Calculated properties

Q: What does DFT-PBEsol give for ScGaCu2S4 (I-42m, No. 121)?
A: The cell volume is 307.5 Å³ and the number of atoms in the cell is 16.

Task: estimate the rigid-ion Morse (force field) result for ZrMgSi2O7 (C2, No. 5).
Answer: cell volume (Z = 2) 260.7 Å³ and volume per atom 11.85 Å³

Task: estimate the MACE-MPA-0 (machine-learned potential) result for SnMgCa2BaSiO8 (P3, No. 143).
Answer: cell volume 196.1 Å³ and number of formula units Z 1

Task: estimate the PET-OMAD-S (machine-learned potential) result for ZnGePAs (I2_12_12_1, No. 24).
Answer: cell volume (16 atoms) 335.9 Å³